Simulation summary

Li6NI2Br in Fm-3m, #225; r²SCAN; crystallographic density Dx: 3.27 g cm⁻³; decomposition energy (negative if stable): 18 meV per atom; cohesive energy of the solid: 2.89 eV/atom